r2SCAN+rVV10 gives Mn2InTiTe5 (space group P4/mmm) a volume of 28 Å³/atom.